orthorhombic Ba₃P₂F₄ in C222₁ was studied in r²SCAN, where its unit-cell volume equals 2524 Å³ and its number of formula units Z equals 12.